r2SCAN predicts that orthoferrite SmFeO3 (Pnma) has an energy gain of the lowest magnetic state found (collinear or noncollinear) over the trial's own order of 0.0 meV per magnetic atom, a noncollinear stabilization energy with the crystal structure held fixed of 0.0 meV per magnetic atom, a noncollinear stabilization energy relative to the most stable collinear configuration of 0.0 meV per magnetic atom, an energy gain of noncoplanar order over the lowest coplanar or collinear state of 0.0 meV per magnetic atom and an energy of the FM state above the lowest magnetic order (collinear or noncollinear) of 290 meV per magnetic atom.
r2SCAN+U predicts that O$_{3}$WZn (Fddd) has an energy gain of the lowest magnetic state found (collinear or noncollinear) over the trial's own order of 0.0 meV per magnetic atom, a noncollinear stabilization energy with the crystal structure held fixed of 0.0 meV per magnetic atom, a noncollinear stabilization energy relative to the most stable collinear configuration of 0.0 meV per magnetic atom, an energy gain of noncoplanar order over the lowest coplanar or collinear state of 0.0 meV per magnetic atom, a net magnetization μ₀M with unconstrained spin directions of 0.00 T and a net magnetisation per magnetic atom with non-collinear spins allowed of 0.00 μB.